Crystal	Symmetry	Case	Functional	Remark	Result
Ru2MgSr6O12	C2/m	-	DFT-HSE06	-	calculated band gap 2.6 eV
Mo2ZnO7	P21	Zn-site Co (Co_{Zn})	DD-RSH-CAM	further charges may be stable	trap level Et − Ev (+3/+1) 0.76 eV; trap depth Ec − Et (+3/+1) 6.30 eV; trap level Et − Ev (+1/0) 2.97 eV; trap depth Ec − Et (+1/0) 4.09 eV; trap level Et − Ev (0/-1) 6.47 eV; trap depth Ec − Et (0/-1) 0.59 eV
As2Se2S	C2/m	-	r2SCAN with spin–orbit coupling	The undoped crystal's own electrons and holes change the coefficient by 10 μV/K or more up to 10¹⁹ per cm³ at 900 K, and the second set's often at heavier doping and lower temperature too. Those values hang on the gap, and on giving electrons and holes the same relaxation time. r2SCAN usually makes a gap too narrow. HSE06 gives these bands a gap of 1.18 eV	intrinsic Seebeck coefficient along the direction of highest electrical conductivity at 600 K -588 μV/K; intrinsic Seebeck coefficient along the direction of highest electrical conductivity at 900 K -410 μV/K; undoped Seebeck coefficient along the second-best conducting direction at 600 K -252 μV/K; undoped Seebeck coefficient along the second-best conducting direction at 900 K -184 μV/K; Seebeck coeff. (intrinsic, 3rd most conductive direction, 600 K) 149 μV/K; Seebeck coeff. (intrinsic, 3rd most conductive direction, 900 K) 123 μV/K
Ag4SbSe4	C2/m	-	r2SCAN+rVV10	-	principal component of the electric field gradient at the antimony site 3.67 ×10²¹ V/m²; EFG asymmetry parameter η at the Sb site 0.89; magnitude of the Sb quadrupole coupling constant 48.1 MHz; highest ν_NQR(Sb) 13.0 MHz
Er2RuIn	P4/mmm	-	DFT-r2SCAN	-	magnitude of the In quadrupole coupling constant 47.6 MHz; highest ν_NQR(In) 7.93 MHz
ordered CsK0.5Li0.5Se	Ibam	-	r2SCAN with spin–orbit coupling	-	valence-band spin-splitting energy 0.00 meV; valence-band spin-splitting strength αv 0.00 eV Å; conduction-electron spin splitting 0.00 meV; conduction-band spin-splitting coefficient α 0.00 eV Å
NbGeO4	I-4	on the lattice of VGeO4	PBEsol+DMFT	-	largest paramagnetic-state d-shell local moment at long times 0.718 Bohr magnetons; max. d-shell μ_inst 1.482 Bohr magnetons
CaF2(111) on an Y2Si2O7(110) substrate	-	-	r2SCAN+rVV10	-	work of separation per unit area 1.21 J/m2; minimum distance across the interface d_min 2.21 angstrom; interface dipole Δ -0.496 eV
Pt6Y2Ge	C2/m	-	DFT-r2SCAN	-	germanium 4p occupation number per atom 2.8; band center ε_4p − EF of occupied Ge states -4.90 eV
In6Se7	P21/m	-	r2SCAN+rVV10	-	K0 42 GPa
amorphous Si65N25H10 at 2.243 g/cm³	-	-	r2SCAN+rVV10	a learned potential made the glass	κ_min (Cahill-Pohl, 300 K) 1.2 W/m-K; Cahill-Pohl minimum thermal conductivity at high temperature 1.5 W/m-K; vL 7.71 km/s; shear wave velocity 4.61 km/s
Ba3SmRu2O9	P63/mmc	-	DFT-r2SCAN	-	shear modulus 47.4 GPa; modulus of elasticity 126 GPa; Poisson's ratio 0.33; ρ_calc 6.71 g/cm^3; bulk modulus (K) 127 GPa; universal anisotropy 0.35